First-principles data

* EuSiN2 (I-42d, #122): r2SCAN meta-GGA electron mass (in the ab plane) 1.2 m_e, electron mass (along c) 1.0 m_e